Compound  Symmetry  Case  Method  Relative change in the (11-20) interplanar spacing [%]
hexagonal Li3P  P63/mmc  +0.5% biaxial strain in the (11-20) plane  DFT-PBEsol  -0.131